{"formula": "L12 FeNi3", "xc": "PBE0", "magnetic moment per formula unit [μB]": 6.09}
{"formula": "MnNiSb4", "sg": "P2/m, No. 10", "xc": "r2SCAN meta-GGA", "magnetic moment per formula unit [μB]": 0.00}
{"formula": "PdCl2", "sg": "R3m", "xc": "DFT (PBE)", "magnetic moment per formula unit [μB]": 0.00}
{"formula": "praseodymium oxytelluride (Pr2O2Te)", "sg": "I4/mmm, No. 139", "xc": "r2SCAN+rVV10", "remark": "4f moments left out", "magnetic moment per formula unit [μB]": 0.00}
{"formula": "strontium orthogermanate (Sr2GeO4)", "sg": "I4/mmm, No. 139", "xc": "HSE06 hybrid DFT", "magnetic moment per formula unit [μB]": 0.00}
{"formula": "bismuth fluoride (BiF3)", "sg": "P6_3/mmc, No. 194", "xc": "r2SCAN+D4", "magnetic moment per formula unit [μB]": 0.00}
{"formula": "Pb4SnTe5", "sg": "R-3m, No. 166", "xc": "r2SCAN+rVV10", "magnetic moment per formula unit [μB]": 0.00}
{"formula": "Sc2V4O9", "sg": "P-3c1, No. 165", "xc": "HSE06 hybrid DFT", "magnetic moment per formula unit [μB]": 0.00}
{"formula": "RuCo2Ag", "sg": "P3m1", "xc": "r2SCAN meta-GGA", "remark": "another spin order may be lower", "magnetic moment per formula unit [μB]": 3.41}
{"formula": "CuRuBr6", "sg": "C2/m, No. 12", "xc": "mTASK", "remark": "other calculations of this phase find no net moment", "magnetic moment per formula unit [μB]": 3.00}
{"formula": "Ba2Sn3O8", "sg": "P21/m", "xc": "r2SCAN0", "magnetic moment per formula unit [μB]": 0.00}
{"formula": "CuTi4Se8", "sg": "F-43m, No. 216", "xc": "r2SCAN meta-GGA", "magnetic moment per formula unit [μB]": 0.7}
{"formula": "X2-scandium oxyorthosilicate", "xc": "r2SCAN+rVV10", "magnetic moment per formula unit [μB]": 0.00}
{"formula": "CaNi5Pt42", "sg": "C2/m, No. 12", "xc": "r2SCAN meta-GGA", "remark": "the magnetic order is undecided", "magnetic moment per formula unit [μB]": 0.00}
{"formula": "GdIr2Si2", "sg": "I4/mmm, No. 139", "xc": "DFT (PBEsol)", "remark": "not the ground state", "magnetic moment per formula unit [μB]": 7.05}
{"formula": "VFeCo4Ga2", "sg": "R-3m", "xc": "r2SCAN meta-GGA", "remark": "the magnetic order is undecided", "magnetic moment per formula unit [μB]": 0.00}
{"formula": "MnGeCl4", "sg": "C2/m, No. 12", "xc": "r2SCANh", "remark": "other calculations of this phase find no net moment", "magnetic moment per formula unit [μB]": 5.00}
{"formula": "Mo2Ni3Ir4", "sg": "C2/m, No. 12", "xc": "r2SCAN meta-GGA", "magnetic moment per formula unit [μB]": 0.47}
{"formula": "RbLaO2", "sg": "P6_3/mmc, No. 194", "xc": "r2SCAN meta-GGA", "magnetic moment per formula unit [μB]": 0.00}
{"formula": "Mg3(BO3)2", "sg": "R-3", "xc": "HSE06 hybrid DFT", "magnetic moment per formula unit [μB]": 0.00}
{"formula": "Fe2Pt", "sg": "Fd-3m", "xc": "r2SCAN meta-GGA", "magnetic moment per formula unit [μB]": 6.01}
{"formula": "RbBa3Ca12Nb16O48", "sg": "Pm", "xc": "r2SCAN meta-GGA", "magnetic moment per formula unit [μB]": 0.00}
{"formula": "Chevrel phase NaMo6S8", "xc": "DFT (PBEsol)", "magnetic moment per formula unit [μB]": 0.00}
{"formula": "SrTh3Sb2", "sg": "P4/nmm, No. 129", "xc": "r2SCAN+rVV10", "magnetic moment per formula unit [μB]": 0.00}